DFT results

With r2SCAN+rVV10, we obtain for SiSe2 (P21/c) an elastic stiffness constant C11 of 24.6 GPa, an elastic stiffness constant C12 of 10.5 GPa, an elastic stiffness constant C13 of 1.7 GPa, an elastic stiffness constant C22 of 21.2 GPa, an elastic stiffness constant C23 of 11.8 GPa and an elastic stiffness constant C33 of 49.4 GPa.

Calculations on BaAuScTe2Se (Cmcm) with r2SCAN+rVV10 yield a principal component of the electric field gradient at the barium site of 1.35 ×10²¹ V/m², a size of the Ba NMR quadrupolar coupling CQ of 7.73 MHz, a highest Ba NQR frequency of 3.88 MHz, a principal component of the electric field gradient at the scandium site of 1.74 ×10²¹ V/m² and an EFG asymmetry parameter η at the Sc site of 0.42.

Calculations on Sr2IrN (I-42d) with r2SCAN+rVV10 yield an unscreened Drude plasma energy of 4.02 eV, a minimum unscreened plasma energy over polarizations of 1.71 eV, a position of the lowest plasmon resonance of 4.52 eV, a spectral width of the transmission window above the plasmon of 0.00 eV, a quasi-static Q_LSPR (−ε1/ε2) at 633 nm of 0.21 and a solar absorptance at zero transmittance of 52 %.

Calculations on Na3PS4 (I-43m) with r²SCAN yield a modulus of rigidity (G) of 5.2 GPa, a Young's modulus E of 14.5 GPa, a Poisson's ratio ν of 0.41, a D_calc of 2.23 g/cm^3, a bulk modulus (K) of 26.7 GPa and an elastic anisotropy index Aᵁ of 14. In experiments on it, the density is 2.2 g/cm³ (cubic, approximate value).

With r²SCAN, we obtain for Y3MnAlS7 (P63) (temperature: 300 K) a 50% thermal conductivity accumulation frequency of 42 cm^-1 and a 90% thermal conductivity accumulation frequency of 97 cm^-1.

Calculations on Cs3RbCo2Cl8 (P-3m1) with r2SCAN+U+rVV10 yield a me* of 39.00 m₀.

Calculations on Ti2NiPtGa2 (P-6m2) with r²SCAN yield a Ga 4s PDOS per atom integrated over occupied states of 1.2, a mean energy of the filled gallium 4s states measured from the Fermi level of -7.32 eV, a Ga 4p PDOS per atom integrated over occupied states of 2.6 and a mean energy of the filled gallium 4p states measured from the Fermi level of -3.42 eV.

With r2SCAN+rVV10, we obtain for the (10-1) surface of Sr2CaSnTe4 (P2/m) (ending in SrCaTe2 over SrSnTe2, from the bulk band edges) a surface IP of 4.26 eV.

With RPA@PBEsol, we obtain for MoRh2Ga (I4/mmm) (remark: doubtful: it includes the strain energy of another functional's geometry) an E_form of -0.35 eV per atom.

With HSE06, we obtain for Si on the Al site next to Hf on the Al site in wurtzite AlN (remark: shallow levels aren't counted) a maximum stable defect charge q of 2 e.

Calculations on LaSc2NO2 (P-3m1) with PBEsol yield a bulk modulus K of 177 GPa.

Calculations on CsInS2 (C2/c) with r2SCAN+rVV10 yield a me* of 0.32 m₀.